DFT results

Formula & Space group & Theory & K0 [GPa] \\
\hline
LaMg₂ & Fd3̄m, #227 & PBEsol & 38 \\